Calculated properties

formula & space group & experimental value & theory & remark & result \\
\hline
LaCo2Al & R-3m, rhombohedral & - & PBEsol+DMFT & - & electronic heat capacity coefficient γ 26.096 mJ/(mol K²) \\
YSe3 & Cmcm, orthorhombic & - & r2SCAN+rVV10 & - & energy above hull 17 meV/atom; cohesive energy 4.49 eV/atom; states at Fermi level 0.18 per eV per atom; unenhanced Sommerfeld coefficient 1.68 mJ/(mol K²); density 5.86 g/cm³ \\
Pd3Ga & P63/mmc & - & PBEsol+DMFT & - & electronic heat capacity coefficient γ 3.080 mJ/(mol K²) \\
ScMg3Zn8 & R3m, rhombohedral & - & r²SCAN & - & energy above hull 16 meV/atom; cohesive energy 1.96 eV/atom; states at Fermi level 0.34 per eV per atom; unenhanced Sommerfeld coefficient 9.6 mJ/(mol K²); density 5.48 g/cm³ \\
RbLiS & P4/nmm, tetragonal & - & r²SCAN & - & vibrational entropy (50 K) 12.6 J/(mol K); vibrational entropy (100 K) 35.1 J/(mol K); vibrational entropy (200 K) 72.3 J/(mol K); vibrational entropy (298 K) 98.7 J/(mol K); vibrational entropy (600 K) 148.5 J/(mol K); vibrational entropy (1000 K) 186.3 J/(mol K) \\
Pd2HfSn & P4/mmm, tetragonal & - & r²SCAN & - & energy above hull 132 meV/atom; cohesive energy 5.09 eV/atom; states at Fermi level 0.23 per eV per atom; unenhanced Sommerfeld coefficient 2.16 mJ/(mol K²); density 11.47 g/cm³; formation energy with spin-orbit coupling -0.628 eV/atom \\
Ca2CoRu3Si4 & P-4m2, tetragonal & - & r²SCAN & - & energy above hull 19 meV/atom; cohesive energy 5.35 eV/atom; states at Fermi level 0.51 per eV per atom; unenhanced Sommerfeld coefficient 12.1 mJ/(mol K²); density 5.61 g/cm³ \\
ScVB4 & P6/mmm, hexagonal & - & PBEsol+DMFT & - & electronic heat capacity coefficient γ 3.612 mJ/(mol K²) \\
amorphous Ti50Si24La13Nb13 oxide & - & - & r2SCAN+rVV10 & a learned potential made the glass & vibrational entropy at 300 K 2.12 k_B per atom; zero-point energy 79.1 meV/atom \\
Sc2CSe & R-3m & - & r²SCAN & - & energy above hull 7 meV/atom; cohesive energy 5.93 eV/atom; states at Fermi level 0.05 per eV per atom; unenhanced Sommerfeld coefficient 0.48 mJ/(mol K²); density 4.60 g/cm³ \\
AlTi4N3 & P63/mmc & Sommerfeld coefficient = 8.16 mJ/(mol K²) (adiabatic calorimetry), band gap = 0 eV (a metal, no gap) & PBEsol+DMFT at 600 K, paramagnetic & - & mass enhancement by DMFT 1.18; electronic heat capacity coefficient γ by DMFT, per formula unit 3.2 mJ/(mol K²); instantaneous local moment by DMFT 1.539 μB; lasting local moment by DMFT 0.07 μB; paramagnet's gap by DMFT 0.0 eV \\
Sr3Pd2Sn4 & C2/m, monoclinic & - & r²SCAN & - & energy above hull 37 meV/atom; cohesive energy 3.69 eV/atom; states at Fermi level 0.24 per eV per atom; unenhanced Sommerfeld coefficient 5.13 mJ/(mol K²); density 6.47 g/cm³; formation energy with spin-orbit coupling -0.729 eV/atom \\
TiPSe4 & P2/m, monoclinic & - & PBEsol+DMFT & - & electronic heat capacity coefficient γ 6.360 mJ/(mol K²) \\
BaIr2Ga2 & I4/mmm, tetragonal & - & r²SCAN & - & energy above hull 69 meV/atom; cohesive energy 4.97 eV/atom; states at Fermi level 0.22 per eV per atom; unenhanced Sommerfeld coefficient 2.55 mJ/(mol K²); density 10.68 g/cm³; formation energy with spin-orbit coupling -0.558 eV/atom \\
CaNiSi3 & I4mm, tetragonal & - & r2SCAN, harmonic & - & ratio of the lowest phonon gap's upper edge to its lower (1 if there is no gap) by r2SCAN 1; zero-point energy by r2SCAN 44.8 meV per atom; vibrational entropy at 298 K by r2SCAN 122.5 J/(mol K); harmonic heat capacity per volume at 298 K by r2SCAN 2.303 MJ/(m³·K) \\
WMoSiGe3 & Amm2, orthorhombic & - & PBEsol+DMFT & - & electronic heat capacity coefficient γ 1.788 mJ/(mol K²) \\